Simulation summary

Task: estimate the r2SCAN+rVV10 with HSE06 band edges result for matlockite-type BaHCl (001)/λ-LaBO$_3$ (101).
Answer: valence offset (film less substrate) 1.25 eV and conduction offset (film less substrate) -1.05 eV

Q: What does r2SCAN+rVV10 with HSE06 band edges give for cubic ZnTe (110)/cubic PbS (110), lattice match 3?
A: The valence offset (film less substrate) is -0.0210 eV and the conduction offset (film less substrate) is 1.57 eV.

Q: What does r2SCAN+rVV10 with HSE06 band edges give for Fmmm Rb2P3(111) on I-42d CuGaSe2(101)?
A: The valence offset (film less substrate) is 1.43 eV and the conduction offset (film less substrate) is 1.42 eV.

Task: estimate the r2SCAN+rVV10 with HSE06 band edges result for monoclinic BiO$_2$ (111)/cubic Si (111).
Answer: valence offset (film less substrate) -1.93 eV and conduction offset (film less substrate) -0.74 eV

Q: What does r2SCAN+rVV10 with HSE06 band edges give for cubic CaTe (100)/monoclinic As$_2$Se$_3$ (010)?
A: The valence offset (film less substrate) is 0.90 eV and the conduction offset (film less substrate) is 0.96 eV.

Task: estimate the r2SCAN+rVV10 with HSE06 band edges result for orthorhombic LaScO$_3$ (100)/orthorhombic Bi$_2$MoO$_6$ (100).
Answer: valence offset (film less substrate) 0.02 eV and conduction offset (film less substrate) 2.82 eV

Q: What does r2SCAN+rVV10 with HSE06 band edges give for tetragonal PtS (100)/InSe (0001) (P6$_3$/mmc), lattice match 2?
A: The valence offset (film less substrate) is 1.09 eV and the conduction offset (film less substrate) is 1.54 eV.

Task: estimate the r2SCAN+rVV10 with HSE06 band edges result for Fm-3m NaF(100) on I4/mmm CaO2(001), fit 2.
Answer: valence offset (film less substrate) -2.35 eV and conduction offset (film less substrate) 1.38 eV

Task: estimate the r2SCAN+rVV10 with HSE06 band edges result for triclinic Ca$_2$V$_2$O$_7$ (001)/hexagonal WSe$_2$ (0001).
Answer: valence offset (film less substrate) -2.60 eV and conduction offset (film less substrate) 0.498 eV

Q: What does r2SCAN+rVV10 with HSE06 band edges give for orthorhombic Ca$_3$VN$_3$ (100)/tetragonal Zr$_3$GeO$_8$ (001)?
A: The valence offset (film less substrate) is 4.24 eV and the conduction offset (film less substrate) is 0.43 eV.

Q: What does r2SCAN+rVV10 with HSE06 band edges give for Pbcn AlTaO4(010) on I-42d CuGaS2(101)?
A: The valence offset (film less substrate) is -2.74 eV and the conduction offset (film less substrate) is 0.0606 eV.

Task: estimate the r2SCAN+rVV10 with HSE06 band edges result for orthorhombic CaSc$_2$O$_4$ (001)/cubic ZrO$_2$ (111).
Answer: valence offset (film less substrate) 0.0728 eV and conduction offset (film less substrate) 0.274 eV